Mn0.5Ta0.5B2 (P6/mmm), statistically disordered mixed crystal by r2SCAN -> average nearest-neighbor distance d(Ta–B) 2.42 angstrom, average nearest-neighbor distance d(Mn–B) 2.39 angstrom
PbSe0.114Te0.886 (Fm-3m), statistically disordered mixed crystal by r²SCAN+rVV10 -> average nearest-neighbor distance d(Pb–Te) 3.24 angstrom, average nearest-neighbor distance d(Pb–Se) 3.13 angstrom
HgTe0.629S0.371 (F-43m), random alloy by r²SCAN+rVV10 -> average nearest-neighbor distance d(Hg–Te) 2.81 angstrom, average nearest-neighbor distance d(Hg–S) 2.59 angstrom
Ti5Ge2.25Si0.75 (P63/mcm), statistically disordered mixed crystal by r2SCAN -> average nearest-neighbor distance d(Ti–Ge) 2.68 angstrom, average nearest-neighbor distance d(Ti–Si) 2.65 angstrom, average Ge–Ge nearest-neighbor distance 3.08 angstrom, average nearest-neighbor distance d(Ge–Si) 3.07 angstrom, average Si–Si nearest-neighbor distance 3.03 angstrom
CaGa2.5Al1.5O7 (C2/c), statistically disordered mixed crystal by r2SCAN -> average nearest-neighbor distance d(Al–O) 1.77 angstrom, average nearest-neighbor distance d(Ga–O) 1.84 angstrom
Zn0.1Mg0.9WO4 (P2/c), statistically disordered mixed crystal by r2SCAN -> average nearest-neighbor distance d(Mg–O) 2.09 angstrom, average nearest-neighbor distance d(Zn–O) 2.11 angstrom